Calculated properties

ZnInAlO4 (space group Imma)
functional: PBE
conventional cell volume (Z = 4): 322.1 Å³

InGa2PBi2 (space group I-4m2)
functional: PET-OMat-S (machine-learned potential)
conventional cell volume (12 atoms): 371.3 Å³

HfTa3C3Si (space group R3m)
functional: PBEsol
conventional cell volume (hexagonal axes, Z = 3): 304.3 Å³

HfPd2In (space group P4/mmm)
functional: MACE-MPA-0 (machine-learned potential)
conventional cell volume: 74.19 Å³
number of atoms in the cell: 4
volume per atom: 18.55 Å³

Ni5Cu3In4 (space group P3m1)
functional: r2SCAN
conventional cell volume (Z = 1): 167.0 Å³
volume per atom: 13.91 Å³

W2InSi3 (space group P4mm)
functional: PET-OMat-S (machine-learned potential)
conventional cell volume (Z = 1): 92.53 Å³
volume per atom: 15.42 Å³

Sr2VGeO6 (space group Fm-3m)
functional: PBEsol
conventional cell volume: 446.6 Å³
number of atoms in the cell: 40

Ga3AlN4 (space group P3m1)
functional: PBEsol
conventional cell volume: 89.11 Å³
number of atoms in the cell: 8

cubic CaGeO3 perovskite (space group Pm-3m)
functional: HSE06
conventional cell volume (Z = 1): 51.93 Å³

MoFe3B4 (space group Pm)
functional: PET-OMat-S (machine-learned potential)
conventional cell volume (8 atoms): 69.91 Å³

disodium cyanamide (space group C2/m)
functional: r2SCAN
conventional cell volume (Z = 2): 126.8 Å³

zinc-blende tantalum carbide
functional: r2SCAN+rVV10
conventional cell volume (Z = 4): 110.8 Å³

Sr4N2Te (space group C2/m)
functional: r2SCAN
conventional cell volume (14 atoms): 412.3 Å³

Ag3CuSb3Se8 (space group R-3m)
functional: r2SCAN
conventional cell volume (hexagonal axes, 45 atoms): 1063 Å³

HfTi5N6 (space group C2/m)
functional: PBE
conventional cell volume (24 atoms): 240.2 Å³

Ge2SiC (space group Pmm2)
functional: PET-OMat-S (machine-learned potential)
conventional cell volume (12 atoms): 204.6 Å³

Cs3RbHg4 (space group P1)
functional: HSE06
conventional cell volume (8 atoms): 409.5 Å³

PtPd3 (space group P-6m2)
functional: optB88-vdW
conventional cell volume: 61.76 Å³
number of atoms in the cell: 4

BaOsGeO6 (space group P312)
functional: SevenNet-l3i5 (machine-learned potential)
conventional cell volume: 134.2 Å³
number of formula units Z: 1

MgCd3(CO3)4 (space group R-3)
functional: r2SCAN+rVV10
conventional cell volume (hexagonal axes): 644.4 Å³
number of formula units Z: 3

tungsten diboride (space group Cmmm)
functional: HSE06
conventional cell volume (6 atoms): 52.06 Å³
volume per atom: 8.677 Å³

TiCo2Ni (space group P4/mmm)
functional: EAM (force field)
conventional cell volume: 49.98 Å³
number of formula units Z: 1

KLiH2S2 (space group P-4m2)
functional: RPBE+D3
conventional cell volume: 123.1 Å³
number of formula units Z: 1

olivine-type LiInGeO4
functional: r2SCAN+rVV10
conventional cell volume (28 atoms): 322.8 Å³
volume per atom: 11.53 Å³